First-principles data

[r²SCAN] WCo3Si4 (R3) (remark: without LO-TO splitting): highest optical phonon frequency at Γ = 452 1/cm
[r²SCAN] Mn2VS4 (P-1), at a temperature of 300 K: upper cut-off frequency enclosing 50% of the integrated spectral thermal conductivity κ(ω) for 100 nm grains = 78 1/cm, upper cut-off frequency enclosing 90% of the integrated spectral thermal conductivity κ(ω) for 100 nm grains = 169 1/cm
[r²SCAN] Nb2Ag (Fmmm) (remark: metallic, and in good metals electrons carry most of the heat): B/G = 2.77, longitudinal wave velocity = 4.88 km s⁻¹, transverse sound velocity = 2.41 km s⁻¹, average sound velocity = 2.71 km s⁻¹, Debye temp. = 310 K, glass limit of κ_lat = 0.80 W m⁻¹ K⁻¹
[r²SCAN] K3Ta(O2)4 (I-42m): elastic stiffness constant C11 = 90.3 GPa, elastic stiffness constant C12 = 28.7 GPa, elastic stiffness constant C13 = 16.9 GPa, elastic stiffness constant C33 = 54.1 GPa, elastic stiffness constant C44 = 12.7 GPa, elastic stiffness constant C66 = 17.1 GPa
[HSE06 + spin-orbit coupling] Bi2MgS4 (C2/m): 900 K intrinsic carrier concentration = 3.6e+15 per cm³
[r²SCAN] (0001) Ni4Be3Si surface (R-3m), nonmagnetic calculation: surface energy per unit area = 2.38 J m⁻²
[r²SCAN] LaGeN2F (Cmcm): wavenumber of the lowest-lying optical phonon at the Brillouin zone centre (negative if imaginary) = 58.83 1/cm
[r²SCAN] BaCu2SnGe (P4/nmm): n(Sn 5p) per atom summed over filled states = 3.1, Sn 5p-band center vs. E_F (occupied states) = -2.86 eV, n(Ge 4s) per atom summed over filled states = 1.7, Ge 4s-band center vs. E_F (occupied states) = -8.34 eV, n(Ge 4p) per atom summed over filled states = 3.6, Ge 4p-band center vs. E_F (occupied states) = -2.31 eV
[PBEsol+DMFT at 600 K, paramagnetic] SrNi2O4 (P21/m), double counting: following, kelvin: 600: paramagnetic bandgap E_g calculated with DMFT = 0.0 eV, largest screened local moment along one axis from paramagnetic DMFT = 1.10 μB, largest equal-time local moment ⟨m_z²⟩^(1/2) from dynamical mean-field theory (DMFT) = 1.51 μB
[N12] VCr3 (P4/mmm), Nb substituting for V, 1 in 8 (remark: doubtful: it includes the strain energy of another functional's geometry): ΔE_sub = 0.77 eV
[r2SCAN+rVV10] Ca2Si (P4/n): volume per atom = 29.6 Å3/atom
[r2SCAN+rVV10] Ag3IrBr2Cl6 (C2/m): distance between the nearest iridium and chlorine atoms = 2.31 angstrom, distance between the nearest silver and bromine atoms = 2.61 angstrom
[r²SCAN] LiCaAg2 (Fm-3m): crystallographic density D_x = 5.12 g/cc, E_hull (compound itself excluded from the hull) = 68 meV atom⁻¹, cohesive energy per atom = 2.52 eV atom⁻¹, total DOS at the Fermi energy = 0.36 per eV per atom
[r²SCAN] Mg2AgGa5 (I4/mmm): worst-axis ρ_0λ = 9.21 ×10⁻¹⁶ Ω m²
[r²SCAN] (0 0 1) beta-Ca2SiO4 surface: surface energy per unit area = 0.98 J m⁻²
[GGA-PBEsol] MgCd3Te4 (Amm2), Bi substituting for Cd (site 1 of 2), 16.7% Bi (remark: doubtful: the moment doesn't fit the electron count, so bands are partly filled on this k-mesh): calculated largest eigenvalue gap in the neighborhood of the Fermi level = 0.333 eV, calculated E_gap (HOMO-LUMO) = 0.000 eV
[r²SCAN] Mn2InCr3Se8 (R-3m): √⟨u²⟩ per Cartesian component for Mn at 0 K = 0.048 angstrom, √⟨u²⟩ per Cartesian component for In at 0 K = 0.041 angstrom, √⟨u²⟩ per Cartesian component for Cr at 0 K = 0.043 angstrom, √⟨u²⟩ per Cartesian component for Se at 0 K = 0.041 angstrom
[r²SCAN] BaIr4In12 (Im-3m): elastic stiffness constant C11 = 180 GPa, elastic stiffness constant C12 = 5.2 GPa, elastic stiffness constant C44 = 6.3 GPa
[r²SCAN] YB4 (P4/mbm): mean linear CTE at 300 K = 5.5 ppm/°C, mean CLTE, 300 K to 1000 K = 7.6 ppm/°C, full-QHA average linear expansion coefficient α at 300 K = 5.6 ppm/°C, Gruneisen constant at 300 K = 1.25, thermal pressure coefficient γ_V at 300 K = 2.9 MPa/K, zero-point volume expansion = 1.01 % of volume; vs expt.: linear thermal expansion coefficient = 7.68 10⁻⁶/K (293 to 1273 K)
[r²SCAN] CaHgO2 (R-3m): volume per atom = 17.2 Å3/atom
[r2SCAN+rVV10] BaTe3 (P-421m): bandgap pressure coefficient α_P = -21.0 meV/GPa, calculated band-gap deformation potential dE_g/d ln V = 0.61 eV, calculated rate of change of the minimum vertical gap with the natural logarithm of volume = -0.37 eV, bulk modulus = 29.2 GPa
[r2SCAN+D3(BJ)] Ti3Te2 (I4/mmm): near-Fermi-level density of states (DOS, window half-width ≈ 0.4 eV) = 0.766 states/eV per atom, ω_max(Γ) of the simulation cell = 296.4 1/cm
[r2SCAN+rVV10] R-3m SrZrN2(10-14) on P2/c ScTaO4(010): ideal work of separation (W_sep) = 1.40 J m⁻², shortest nearest-neighbour distance across the interface = 2.16 angstrom, potential step due to the interface dipole = -1.87 eV
[r²SCAN] melilite-type Ca2MgSi2O7: hull distance = 21 meV atom⁻¹, cohesive energy per atom = 6.15 eV atom⁻¹, crystallographic density D_x = 2.97 g/cc; vs expt.: density = 2.94 g/cm³ (åkermanite)